Simulation summary

formula & space group & system & method & result \\
\hline
TiVO4 & C2221 & - & r²SCAN+U & magnetic moment 0.2 μB per atom \\
F6 Mo1 Na1 Tl2 & Fm3̄m, #225 & - & r²SCAN+U and HSE06 & static εr 26 \\
Ag1 La1 Pt4 & F4̄3m, #216 & - & r2SCAN & first-neighbor distance r(Pt–Pt) 2.68 Å; NN Pt–Ag separation 3.16 Å; NN La–Pt separation 3.17 Å \\
Li3Ga(BO3)2 & P-1 & - & r2SCAN & magnetic moment 0.0 μB per atom \\
FePd3Pt4 & C2/m & - & r²SCAN with spin–orbit coupling & MAE per unit volume 3.17 MJ/m³; magnetic hardness parameter κ 3.42; theoretical (BH)_max 68 kJ/m³; spin magnetisation 0.58 T \\
Ga1 Ge1 Pt6 & I4̄2m, #121 & neutral vacant Ga site (Va_Ga), 32-site supercell & r2SCAN & average outward relaxation of the first-neighbor shell around the defect -0.031 Å; greatest distance moved by any host atom 0.044 Å \\
Au5 Ba2 Ga4 & Fmmm, #69 & - & r2SCAN & interband part of Im ε(ω) at a photon energy of 3 eV 9.4; interband part of Im ε(ω) at a photon energy of 5 eV 4.8 \\
B1 F1 N2 Sr2 & Pnma, #62 & electrons & r²SCAN with spin–orbit coupling & maximum PF/τ at 300 K with a Seebeck coefficient of at least 100 μV/K in magnitude 2.8 ×10¹⁰ W/(m K² s) \\
Cs2 F4 Sn1 & Cmcm, #63 & - & r2SCAN & formation energy from the elements -2.7 eV/atom \\
Ag2SbBS4 & Pmn21 & - & r2SCAN & Vzz at the B nucleus 0.54 ×10²¹ V/m²; electric field gradient asymmetry η at the boron nucleus 0.67; absolute value of eQV_zz/h at the boron nucleus 0.527 MHz; highest NQR transition frequency for B 0.283 MHz \\
Cd1 Se2 Te3 Zn4 & R3m, #160 & +1% strain applied along the [11̄00] axis & HSE06 & mean atomic volume 28 Å³ per atom \\
C₈H₆Br₂Cl₂CuN₄ & P2₁/c, #14 & - & r²SCAN+rVV10 & ΔE to next VB (same spin) 0.00 eV \\